Ni22Ge7Se4 (space group Amm2, no. 38) was studied in r2SCAN+rVV10, where its cell volume V equals 874.5 Å³, its number of formula units Z equals 2 and its volume per atom equals 13.25 Å³.

ordered Ba0.5Ca0.5VNiSb2 (space group C222, no. 21) was studied in r2SCAN meta-GGA, where its unit cell volume (20 atoms) equals 477.2 Å³.